DFT results

At the PBEsol+U level, CaNiF6 (R-3) shows a volume of the conventional unit cell (hexagonal axes, 24 atoms) of 312.5 Å³ and a volume per atom of 13.02 Å³. At the r2SCAN meta-GGA level, hexagonal Sc<sub>2</sub>Ge (P6<sub>3</sub>/mmc) shows a volume of the conventional unit cell of 117.2 Å³ and a number of atoms in the cell of 6. At the LAK level, Ba2SrAlO (P4/mmm) shows a conventional cell volume of 160.0 Å³ and a number of formula units Z of 1. At the r2SCAN meta-GGA level, monoclinic Cd<sub>4</sub>SiS<sub>6</sub> (Cc) shows a volume of the conventional unit cell of 1029 Å³ and a number of atoms in the cell of 44. At the DFT (PBEsol) level, monoclinic Zn<sub>2</sub>Ga<sub>2</sub>Sn<sub>2</sub>Sb<sub>5</sub>P (C2) shows a unit-cell volume of 688.5 Å³ and a number of formula units Z of 2. At the r2SCAN+rVV10 level, orthorhombic BaLaHfTaO<sub>4</sub>N<sub>2</sub> (Cmc2<sub>1</sub>) shows a unit-cell volume of 581.6 Å³ and a number of atoms in the cell of 40. At the SevenNet-l3i5 (machine-learned potential) level, cubic AlHfPtPd (F-43m) shows a unit cell volume (Z = 4) of 265.6 Å³ and a volume per atom of 16.60 Å³. At the HSE06 hybrid DFT level, tetragonal CsRbCa<sub>2</sub>Sb<sub>2</sub> (P4mm) shows a unit cell volume of 256.1 Å³, a number of atoms in the cell of 6 and a volume per atom of 42.69 Å³. According to BEEF-vdW, trigonal HfZrSnTe₆ (P3m1) has a unit-cell volume (9 atoms) of 301.5 Å³ and a volume per atom of 33.50 Å³. At the DFT (PBE) level, trigonal PbSnTa<sub>2</sub>S<sub>4</sub> (P-3m1) shows a unit cell volume (8 atoms) of 174.6 Å³. At the r2SCAN+U level, Ba3CrO5 (I4/mcm) shows a unit cell volume of 622.1 Å³ and a number of formula units Z of 4. According to DFT (PBEsol), stishovite (SiO2) (P42/mnm) has a cell volume (Z = 2) of 47.17 Å³. According to r2SCAN+rVV10, rhombohedral PdPbI<sub>6</sub> (R-3m) has a volume of the unit cell (hexagonal axes) of 975.9 Å³, a number of formula units Z of 3 and a volume per atom of 40.66 Å³. At the DFT-LDA level, NiSnGe (F-43m) shows a conventional cell volume (12 atoms) of 204.3 Å³ and a volume per atom of 17.03 Å³. At the DFT (PBEsol) level, tetragonal Ni<sub>7</sub>Ge<sub>2</sub>Si (I4/mmm) shows a unit cell volume (Z = 2) of 239.1 Å³ and a volume per atom of 11.96 Å³. At the DFT (PBEsol) level, monoclinic Ba<sub>2</sub>Ca<sub>4</sub>Se<sub>5</sub>S (C2) shows a cell volume (Z = 2) of 676.6 Å³.